* Mn5CrO12 (space group C2/m): r²SCAN+U+rVV10 C_V,m at 50 K 23 J/(mol K), C_V,m at 100 K 77 J/(mol K), C_V,m at 200 K 214 J/(mol K), C_V,m at 298 K 308 J/(mol K), C_V,m at 600 K 405 J/(mol K), C_V,m at 1000 K 432 J/(mol K)
* monoclinic Nb₂RuPd₆ (space group C2/m, no. 12): r2SCAN meta-GGA energy above the ground-state hull 76 meV atom⁻¹, cohesive energy of the solid 5.18 eV per atom, Fermi-level density of states 0.74 per eV per atom, γ_band 15.66 mJ/(mol K²), ρ_calc 11.22 g/cc
* monoclinic BaSrBi₂O₆ (space group P2₁, no. 4): r2SCAN meta-GGA C_V,m at 50 K 61 J/(mol K), C_V,m at 100 K 124 J/(mol K), C_V,m at 200 K 191 J/(mol K), C_V,m at 298 K 218 J/(mol K), C_V,m at 600 K 240 J/(mol K), C_V,m at 1000 K 246 J/(mol K)
* tetragonal Ga₃Sn₅ (space group P4/mmm, no. 123): r2SCAN meta-GGA energy above the ground-state hull 228 meV atom⁻¹, cohesive energy of the solid 2.87 eV per atom, Fermi-level density of states 0.52 per eV per atom, γ_band 9.68 mJ/(mol K²), ρ_calc 6.93 g/cc, energy of formation including the spin-orbit interaction 0.232 eV per atom
* orthorhombic V₄MnRu (space group Cmmm, no. 65): r2SCAN meta-GGA energy above the ground-state hull 42 meV atom⁻¹, cohesive energy of the solid 4.96 eV per atom, Fermi-level density of states 0.61 per eV per atom, γ_band 8.64 mJ/(mol K²), ρ_calc 7.68 g/cc
* hexagonal Zr₃Ti₂Si₃ (space group P6₃/mcm, no. 193): r2SCAN meta-GGA energy above the ground-state hull 0.0 meV atom⁻¹, cohesive energy of the solid 5.95 eV per atom, Fermi-level density of states 0.40 per eV per atom, γ_band 7.60 mJ/(mol K²), ρ_calc 5.37 g/cc
* KCrS2 (space group R-3m): r2SCAN meta-GGA entropy of lattice vibrations at 50 K 6.4 J/(mol K), entropy of lattice vibrations at 100 K 28.8 J/(mol K), entropy of lattice vibrations at 200 K 75.2 J/(mol K), entropy of lattice vibrations at 298 K 109.6 J/(mol K), entropy of lattice vibrations at 600 K 175.6 J/(mol K), entropy of lattice vibrations at 1000 K 226.0 J/(mol K)
* hexagonal CoCrN₂ (space group P6₃mc, no. 186): PBEsol+DMFT Sommerfeld coefficient 15.268 mJ/(mol K²)
* hexagonal Ti₅CoSb₃ (space group P6₃/mcm, no. 193): r2SCAN meta-GGA energy above the ground-state hull 57 meV atom⁻¹, cohesive energy of the solid 4.51 eV per atom, Fermi-level density of states 0.54 per eV per atom, γ_band 11.52 mJ/(mol K²), ρ_calc 7.04 g/cc, energy of formation including the spin-orbit interaction -0.528 eV per atom
* rhombohedral Nb₆Zn₇ (space group R-3m, no. 166): r2SCAN meta-GGA entropy of lattice vibrations at 50 K 23 J/(mol K), entropy of lattice vibrations at 100 K 116 J/(mol K), entropy of lattice vibrations at 200 K 287 J/(mol K), entropy of lattice vibrations at 298 K 406 J/(mol K), entropy of lattice vibrations at 600 K 624 J/(mol K), entropy of lattice vibrations at 1000 K 788 J/(mol K)
* Sc6RuTe2 (space group P-62m), -2.25% uniaxial strain along [1-100], other dimensions held: PBEsol+DMFT Sommerfeld coefficient 25.713 mJ/(mol K²)
* Hf2Co2Ir2InGa (space group P-4m2): r2SCAN meta-GGA energy above the ground-state hull 0.0 meV atom⁻¹, cohesive energy of the solid 5.84 eV per atom, Fermi-level density of states 0.28 per eV per atom, γ_band 5.36 mJ/(mol K²), ρ_calc 13.92 g/cc, energy of formation including the spin-orbit interaction -0.627 eV per atom
* hexagonal Fe₆SiGe₂ (space group P-62m, no. 189): PBEsol+DMFT Sommerfeld coefficient 226.62 mJ/(mol K²)
* tetragonal Li₃La₂AlSn₄ (space group P-4m2, no. 115): r2SCAN meta-GGA energy above the ground-state hull 0.0 meV atom⁻¹, cohesive energy of the solid 3.58 eV per atom, Fermi-level density of states 0.09 per eV per atom, γ_band 2.1 mJ/(mol K²), ρ_calc 5.69 g/cc, energy of formation including the spin-orbit interaction -0.655 eV per atom
* orthorhombic CaMnOSe (space group Cmc2₁, no. 36): r2SCAN meta-GGA C_V,m at 50 K 24.0 J/(mol K), C_V,m at 100 K 52.8 J/(mol K), C_V,m at 200 K 78.8 J/(mol K), C_V,m at 298 K 88.8 J/(mol K), C_V,m at 600 K 96.8 J/(mol K), C_V,m at 1000 K 98.8 J/(mol K)
* triclinic SrAg(SO₄)₂ (space group P-1, no. 2): r2SCAN meta-GGA entropy of lattice vibrations at 50 K 28 J/(mol K), entropy of lattice vibrations at 100 K 84 J/(mol K), entropy of lattice vibrations at 200 K 178 J/(mol K), entropy of lattice vibrations at 298 K 252 J/(mol K), entropy of lattice vibrations at 600 K 414 J/(mol K), entropy of lattice vibrations at 1000 K 553 J/(mol K)
* Ni3Si (space group Pm-3m): r²SCAN, quasi-harmonic to first order, at constant pressure, with the electrons' part, if any C_p(300 K) from r2SCAN 92.8 J/(mol K)
* orthorhombic Ca₇Pd₂Au₂ (space group Imm2, no. 44): r2SCAN meta-GGA energy above the ground-state hull 19 meV atom⁻¹, cohesive energy of the solid 3.31 eV per atom, Fermi-level density of states 0.45 per eV per atom, γ_band 11.8 mJ/(mol K²), ρ_calc 4.83 g/cc, energy of formation including the spin-orbit interaction -0.621 eV per atom
* cubic FeNiRh₄S₈ (space group F-43m, no. 216): PBEsol+DMFT Sommerfeld coefficient 14.64 mJ/(mol K²)
* monoclinic Hf₂VSnSe₈ (space group P2/m, no. 10), 2D sheet, layer count 1: PBEsol+DMFT (remark: not the ground state) Sommerfeld coefficient 44.44 mJ/(mol K²)
* orthorhombic Au₃Ge₂ (space group Cmcm, no. 63): r2SCAN meta-GGA energy above the ground-state hull 126 meV atom⁻¹, cohesive energy of the solid 3.48 eV per atom, Fermi-level density of states 0.36 per eV per atom, γ_band 4.25 mJ/(mol K²), ρ_calc 12.89 g/cc, energy of formation including the spin-orbit interaction 0.118 eV per atom
* cubic Sr₆Ag₁₆N (space group Im-3m, no. 229): r2SCAN meta-GGA energy above the ground-state hull 0.0 meV atom⁻¹, cohesive energy of the solid 2.96 eV per atom, Fermi-level density of states 0.30 per eV per atom, γ_band 16.3 mJ/(mol K²), ρ_calc 7.42 g/cc
* LaMgIn6 (space group P4/mmm): r2SCAN meta-GGA energy above the ground-state hull 60 meV atom⁻¹, cohesive energy of the solid 2.79 eV per atom, Fermi-level density of states 0.59 per eV per atom, γ_band 11.20 mJ/(mol K²), ρ_calc 6.84 g/cc
* monoclinic sodium yttrium sulfate (NaY(SO₄)₂) (space group P2₁/m, no. 11): r2SCAN meta-GGA C_V,m at 50 K 41 J/(mol K), C_V,m at 100 K 97 J/(mol K), C_V,m at 200 K 158 J/(mol K), C_V,m at 298 K 197 J/(mol K), C_V,m at 600 K 257 J/(mol K), C_V,m at 1000 K 282 J/(mol K)
* orthorhombic NbCoRhPd (space group Pmmm, no. 47): r2SCAN meta-GGA energy above the ground-state hull 64 meV atom⁻¹, cohesive energy of the solid 5.48 eV per atom, Fermi-level density of states 0.40 per eV per atom, γ_band 3.76 mJ/(mol K²), ρ_calc 10.65 g/cc
* tetragonal Cu₁₀CoNi (space group I4/mmm, no. 139): PBEsol+DMFT Sommerfeld coefficient 89.48 mJ/(mol K²)
* tetragonal europium oxybromide (EuOBr) (space group P4/nmm, no. 129): r²SCAN+rVV10 energy above the ground-state hull 0.0 meV atom⁻¹, cohesive energy of the solid 4.99 eV per atom, Fermi-level density of states 0.25 per eV per atom, γ_band 1.77 mJ/(mol K²), ρ_calc 6.71 g/cc; vs measured: density = 6.67 g/cm³
* orthorhombic RbGd₂CuSe₄ (space group Cmcm, no. 63): r²SCAN+rVV10 entropy of lattice vibrations at 50 K 48.8 J/(mol K), entropy of lattice vibrations at 100 K 133.6 J/(mol K), entropy of lattice vibrations at 200 K 252.8 J/(mol K), entropy of lattice vibrations at 298 K 328.8 J/(mol K), entropy of lattice vibrations at 600 K 465.6 J/(mol K), entropy of lattice vibrations at 1000 K 567.2 J/(mol K)
* tetragonal La₂Ir₄ZnGe₃ (space group P-4m2, no. 115): r2SCAN meta-GGA energy above the ground-state hull 0.0 meV atom⁻¹, cohesive energy of the solid 5.77 eV per atom, Fermi-level density of states 0.61 per eV per atom, γ_band 14.3 mJ/(mol K²), ρ_calc 11.86 g/cc, energy of formation including the spin-orbit interaction -0.806 eV per atom
* LiFeCr4O8 (space group F-43m): r²SCAN+U C_V,m at 50 K 14 J/(mol K), C_V,m at 100 K 63 J/(mol K), C_V,m at 200 K 178 J/(mol K), C_V,m at 298 K 248 J/(mol K), C_V,m at 600 K 319 J/(mol K), C_V,m at 1000 K 337 J/(mol K)
* tetragonal Ta₄PtSi (space group P4/mcc, no. 124): r2SCAN meta-GGA energy above the ground-state hull 64 meV atom⁻¹, cohesive energy of the solid 7.54 eV per atom, Fermi-level density of states 0.87 per eV per atom, γ_band 12.30 mJ/(mol K²), ρ_calc 15.59 g/cc, energy of formation including the spin-orbit interaction -0.536 eV per atom
* triclinic Ir₃BSb (space group P-1, no. 2): PET-MAD, harmonic, at constant volume, on a structure that the potential relaxed and DFT didn't MLIP harmonic C_V(298 K) 110.0 J/(mol K)